Ti₂Rh₆H [Fm3̄m, No. 225] / r²SCAN / absorption of a small sphere in water (400 to 700 nm) 6.4 μm²/μm³ / absorption of a small sphere in water (700 to 1350 nm) 2.9 μm²/μm³
Cu₂CdTiTe₄ [I4̄2m, No. 121] / N12 / hole mass (harmonic mean over directions) 1.036 m_e
Mn2Fe2Co2GaAl [P-4m2] / r²SCAN / reflectance (450 nm) 40 % / reflectance (550 nm) 55 % / reflectance (633 nm) 56 % / reflectance (650 nm) 57 %
C₁₂H₈N₂O₄Se [C2/c, No. 15] / r2SCAN+rVV10 / mean Bader basin volume (C) 10.6 Å³ / mean Bader basin volume (H) 5.9 Å³ / mean Bader basin volume (O) 15.4 Å³ / mean Bader basin volume (N) 7.1 Å³ / mean Bader basin volume (Se) 27.6 Å³
VRh₄Pt₄ [I4/mmm, No. 139] / r²SCAN / net moment 0.00 μB/atom
ScAlO3 perovskite [Pnma] / SCAN / density 4.32 g/cm³; vs experiment: density = 4.28 g/cm³ (perovskite)
Ta₇Rh₆ [R3̄m, No. 166] / r²SCAN / volume 16.0 Å³/atom
V₃TeI₄Cl₃ [Cm, No. 8] / r2SCAN+U+rVV10 / other spins edge below the valence band top 0.06 eV / other spins edge above the conduction band bottom 1.53 eV